DFT results

| Formula | Method | Mn²⁺ luminescence energy from r2SCAN+U [eV] |
|---|---|---|
| pyroxene ZnCaGe<sub>2</sub>O<sub>6</sub> | r2SCAN+U, scaled to measurement | 1.84 |